Computed values

H6NiO3F3 (space group R3m, #160) | vdW-DF-C09 | unit cell volume (hexagonal axes, Z = 3): 304.9 Å³
TaTi2B6 (space group P6/mmm, #191) | DFT-PBEsol | volume of the unit cell (9 atoms): 77.34 Å³
In2B (space group C2, #5) | DFT-r2SCAN | cell volume: 3011 Å³ | number of formula units Z: 48
RuNdO3 (space group Pm-3m, #221) | MACE-MPA-0 (machine-learned potential) | cell volume V (Z = 1): 62.42 Å³ | volume per atom: 12.48 Å³
rock-salt GeS | DFT-PBEsol | cell volume V: 151.4 Å³ | number of atoms in the cell: 8
VTaN2 (space group P4/mmm, #123) | DFT-PBEsol | cell volume (Z = 1): 38.47 Å³
ZrZnNiO4 (space group C2, #5) | PBE+U | volume of the unit cell (Z = 8): 682.1 Å³
W4Ta (space group P-1, #2) | PET-OMAD-S (machine-learned potential) | conventional cell volume (5 atoms): 80.17 Å³
Li2HgBr4 (space group I-4) | PBEsol0 | cell volume V: 395.4 Å³ | number of atoms in the cell: 14
AlBe3Cu3SiTe8 (space group P-4, #81) | r²SCAN+rVV10 | unit-cell volume: 394.9 Å³ | number of atoms in the cell: 16 | volume per atom: 24.68 Å³
V2S3Se (space group P-6m2, #187) | PBE+D3(BJ) | cell volume: 205.7 Å³ | number of formula units Z: 2
Ag2Au2Mg4SrBa (space group Amm2, #38) | MACE-MPA-0 (machine-learned potential) | unit-cell volume (20 atoms): 512.3 Å³ | volume per atom: 25.61 Å³
ZnRu4V3 (space group Pmmm, #47) | DFT-r2SCAN | conventional cell volume (Z = 1): 106.5 Å³
BiCa4Sr12As3Te10 (space group Pm, #6) | r²SCAN+rVV10 | cell volume (30 atoms): 1064 Å³ | volume per atom: 35.46 Å³
Cd2Hg2ZnSe5 (space group Cm) | MACE-MPA-0 (machine-learned potential) | cell volume V (20 atoms): 582.0 Å³
AlSbO3 (space group R3m, #160) | DFT (LDA) | unit cell volume (hexagonal axes, 15 atoms): 163.4 Å³